Simulation summary

Mg2O3S3ScW [P1, no. 1] by r²SCAN => unit cell volume 157.9 Å³, number of atoms in the cell 10
Nb2V [I4/mmm, no. 139] by HSE => unit cell volume (Z = 2) 97.81 Å³
Cl4H8LiNa3O4 [C2/m, no. 12] by SevenNet-0 (machine-learned potential) => unit cell volume 548.3 Å³, number of formula units Z 2
LiSScSe [P3m1, no. 156] by HSE => unit cell volume (4 atoms) 83.86 Å³
InP2Se6Tl [P-1, no. 2] by optB86b-vdW => unit cell volume 530.8 Å³, number of formula units Z 2
Sc3AlN4 [P-43m] by PET-OMat-S (machine-learned potential) => unit cell volume 108.8 Å³, number of formula units Z 1
CuInSe3Zr [P2_1/m, no. 11] by r²SCAN => unit cell volume (Z = 2) 294.1 Å³
AgBiS2 (silver bismuth disulfide) [R-3m, no. 166] by GGA-PBEsol => unit cell volume (hexagonal axes, Z = 3) 254.8 Å³
Cu2In3Pd2Sn [Pmm2, no. 25] by GGA-PBEsol => unit cell volume (Z = 1) 142.1 Å³
AuMn2Ni [P4/mmm, no. 123] by GGA-PBE => unit cell volume (4 atoms) 57.97 Å³, volume per atom 14.49 Å³
MgBe2N2 [P-3m1] by GGA-PBEsol => unit cell volume (5 atoms) 38.27 Å³
In2S2BrI [Pmm2] by r²SCAN+D3(BJ) => unit cell volume 171.7 Å³, number of formula units Z 1, volume per atom 28.62 Å³
N4Sc2SnZn [Pm, no. 6] by MACE-MPA-0+D3(BJ) (machine-learned potential) => unit cell volume (Z = 1) 110.1 Å³
TaRhCo4 [F-43m] by mBEEF => unit cell volume (24 atoms) 289.1 Å³
AlIrMgRh [F-43m, no. 216] by MS1 => unit cell volume (Z = 4) 220.6 Å³, volume per atom 13.79 Å³
Mg5Zn [P-6m2] by mBEEF => unit cell volume 125.2 Å³, number of formula units Z 1
Li2Ti7Nb6O30 [P3] by HSE => unit cell volume (45 atoms) 529.2 Å³, volume per atom 11.76 Å³
C7Si [P3m1, no. 156] by r²SCAN => unit cell volume (8 atoms) 54.49 Å³
InSeTl [C2/m, no. 12] by PET-OMat-S (machine-learned potential) => unit cell volume 380.4 Å³, number of atoms in the cell 12, volume per atom 31.70 Å³
GdRh2In [P4/mmm] by r²SCAN => unit cell volume (4 atoms) 72.52 Å³, volume per atom 18.13 Å³
C15H14O5S [P-1, no. 2] by r²SCAN+rVV10 => unit cell volume (70 atoms) 669.2 Å³
ScHfIn4 [F-43m] by AM05 => unit cell volume (24 atoms) 528.3 Å³, volume per atom 22.01 Å³
N3NbTi2 [I4/mmm, no. 139] by PET-OMat-S (machine-learned potential) => unit cell volume (12 atoms) 121.8 Å³
tetragonal strontium nickel molybdate by r²SCAN (remark: not the ground state) => unit cell volume (20 atoms) 242.3 Å³, volume per atom 12.11 Å³